Li3Ce3PaSe8 (R-3m, rhombohedral) by r2SCAN+rVV10 → Ce local moment 1.01 μ_B, Pa local moment 0.93 μ_B
ZnPuO4 (Pnc2) by r²SCAN → Pu local moment 1.88 μ_B
Mn3Co3Ga2 (Pmmm, orthorhombic) by r²SCAN → Ga local moment -0.15 μ_B
UIBr2 (Cmcm, orthorhombic) by r2SCAN+rVV10 → U local moment 2.80 μ_B
FeCrO2Cl2 (Pmm2, orthorhombic) by r2SCAN+U+rVV10 → Cr local moment 2.45 μ_B
AgCuIrO4 (Imma) by r²SCAN → Ag local moment 0.08 μ_B, Cu local moment -0.40 μ_B, Ir local moment 0.61 μ_B
HfZrFe4 (F-43m, cubic) by r²SCAN → Hf local moment -0.60 μ_B, Zr local moment -0.69 μ_B, Fe local moment 2.49 μ_B
UFe4P12 (Im-3, cubic) by r²SCAN → U local moment 1.91 μ_B
V4AuC2As (P-6m2, hexagonal) by r²SCAN → Au local moment 0.05 μ_B
FeCo5Al6 (Cmmm, orthorhombic) by r²SCAN → Fe local moment -0.09 μ_B
GdZnIn (P63/mmc, hexagonal) by r²SCAN → Gd local moment 7.28 μ_B
SrCa7Mn7TiO21 (P1, triclinic) by r2SCAN+U → Ti local moment 0.04 μ_B